Computed values

Compound & Space group & Functional & Plasma frequency [eV] & Fermi-surface rms average of v$_{F}$ [×10⁵ m/s] & Electrical resistivity times electron MFP [×10⁻¹⁶ Ω m²] & Lowest free-carrier plasma energy [eV] & Maximum plasma frequency [eV] & ρ × λ (best axis) [×10⁻¹⁶ Ω m²] \\
\hline
La2Co2Si & C2/c & r2SCAN & 1.41 & 2.34 & 61.0 & 1.19 & 1.72 & 43.0 \\